Calculated properties

We ran PET-OMat-S (machine-learned potential) on In2GaN3 [P3m1] and found that its unit cell volume (6 atoms) is 87.89 Å³. When orthorhombic RbLiTa2O6 [Pmm2, No. 25] is calculated with DFT (PBEsol), the unit cell volume is 127.6 Å³ and the number of formula units Z is 1. When cubic Zn4TeO7 [F-43m, No. 216] is calculated with PET-MAD-S 1.6 (machine-learned potential), the unit cell volume (48 atoms) is 630.2 Å³. When Ba2SrTeO6 [Fm-3m] is calculated with r2SCAN meta-GGA, the volume of the unit cell is 637.2 Å³ and the number of formula units Z is 4. When monoclinic Pd2GaGe [P21/m, No. 11] is calculated with r2SCAN meta-GGA, the cell volume (Z = 2) is 127.0 Å³ and the volume per atom is 15.88 Å³. When hexagonal Sc3Ir3GaGe2 [P-62m, No. 189] is calculated with r2SCAN meta-GGA, the cell volume V is 147.4 Å³, the number of formula units Z is 1 and the volume per atom is 16.38 Å³. We ran DFT (PBEsol) on tetragonal LiLaZn4Ge4 [P4mm, No. 99] and found that its conventional cell volume is 187.9 Å³ and its number of atoms in the cell is 10. We ran r2SCAN meta-GGA on monoclinic Rb3TlF7 [Cm, No. 8] and found that its cell volume V (22 atoms) is 443.1 Å³.